First-principles data

Au$_2$Y$_3$ (#127); DFT-r2SCAN (remark: elastically unstable); mass per unit volume 8.68 g cm⁻³
O$_3$TeTl$_2$ (#2); DFT-r2SCAN; theoretical energy gap 2.63 eV
Ta2Au (P42/mnm), (100) surface, ending in Au over 2 Ta; DFT-r2SCAN; mean of the two principal surface stresses (tension positive) 1.9 N/m
Bi$_2$FeLa$_6$ (#189); vdW-DF2; electronic density of states near the Fermi level (within about 0.2 eV) 1.599 states/eV per atom; degree of spin polarisation around E$_F$ -5.45 %; largest atomic spin magnetic moment 1.622 μ_B
Cl$_5$KLiPu (#15); r²SCAN+rVV10; ΔE$_{hull}$ 69 meV atom⁻¹; cohesive energy of the solid 3.92 eV per atom; mass per unit volume 3.34 g cm⁻³; heat of formation with spin-orbit effects included -2.307 eV per atom
AcOS$_2$Sb (#129); r²SCAN+rVV10; average QTAIM atomic volume of Ac 21.9 Å³; average QTAIM atomic volume of Sb 22.9 Å³; average QTAIM atomic volume of O 13.2 Å³; average QTAIM atomic volume of S 28.4 Å³
CaF$_6$Te (#225); DFT-r2SCAN; ratio of bulk to shear moduli (K/G) 2.66; longitudinal speed of sound 5.44 km s⁻¹; S-wave velocity V$_S$ 2.72 km s⁻¹; Debye velocity 3.06 km s⁻¹; characteristic Debye temperature Θ 333 K; amorphous limit of the lattice thermal conductivity 0.81 W/m-K
GeMn$_3$ (#194), at 16 GPa; DFT-r2SCAN; magnetization M 1.29 μB per atom [experiment: GeMn3 (D0_22, I4/mmm) at ambient pressure: saturation moment per atom = 0.23 μB (298 K, composition Mn3.4Ge)]
ClF$_2$Pu (#63); DFT-r2SCAN; magnetic polarization J 0.82 T
Fe3Ga2 (P4/mmm), (001) surface; DFT-r2SCAN; E$_{surf}$ 1.89 J m-2
ZrPt$_3$ on top of 6H-SiC(000$\bar{1}$); DFT-r2SCAN; interface energy per unit area 1.21 J m-2
Mn2RhSi (F-43m); DFT-r2SCAN; nearest-neighbour Mn–Mn distance 2.58 Å; minimum Mn–Rh interatomic distance 2.58 Å; minimum Rh–Si interatomic distance 2.58 Å
ZrH$_2$(112) deposited on RuSi(100); r²SCAN+rVV10; closest atomic contact across the interface 1.77 Å; interface dipole potential -1.52 eV
Ir$_2$MoTi$_3$ (#65); PET-OMAD-S (machine-learned potential); enthalpy of formation -0.72 eV per atom
tetragonal S$_2$Si; DFT-r2SCAN; mean phonon frequency ⟨ω⟩ for Si atoms 389 cm^-1; mean phonon frequency ⟨ω⟩ for S atoms 264 cm^-1
Ac$_2$Br$_8$Pb (#12); r²SCAN+rVV10 shifted to the HSE06 gap; long-wavelength refractive index 2.02; optical permittivity ε$_{opt}$ 4.09; real refractive index (589 nm) 2.09; double refraction at long wavelengths 0.117; double refraction for 589 nm light 0.132; Abbe number V$_d$ 23
Nb(110) coating on Al-terminated LiAlO$_2$(101); r²SCAN+rVV10 (remark: this method failed a lab check: a work of adhesion's change between two substrates); work of separation W$_{sep}$ 2.09 J m-2; W$_{ad}$ (capped at 2γ_metal) 2.09 J m-2; Young contact angle θ$_Y$ 99 degrees
Sr2CuGaO3S (P4/nmm), La on Sr's site, site 2c at 0.25 0.25 0.18, in the growth that favours it most; r²SCAN with HSE06 band edges; energy of defect formation with the Fermi level at the gap centre 0.88 eV
Ru$_5$TaZr$_4$ (#123); DFT-r2SCAN; ε″ (interband, 0.5 eV) 56; ε″ (interband, 0.75 eV) 41; ε″ (interband, 1 eV) 28; ε″ (interband, 1.25 eV) 24; ε″ (interband, 1.5 eV) 23; ε″ (interband, 2 eV) 22
BaPtS2 (Cmcm); r²SCAN+rVV10; enthalpy of formation -1.41 eV per atom
AsCuIn2Te2 (#119); r²SCAN+rVV10; m$_h$ (∥ ab) 0.43 m_0; hole mass parallel to the c-axis 0.55 m_0
Au$_4$FeSc (#123); PBEsol+DMFT; maximum dynamically screened moment of a d shell in the paramagnetic state 2.758 μ_B; largest instantaneous d-shell magnetic moment 2.867 μ_B
AgAlS$_{1.5}$Se$_{0.5}$ (#122), configurationally random alloy; DFT-HSE06; theoretical band-gap energy (incl. SOC) 2.83 eV; theoretical bowing parameter b of the energy gap 0.52 eV
AgBiEu (#194); r²SCAN+rVV10; magnetic polarization J 0.98 T; P(E$_F$) 96 %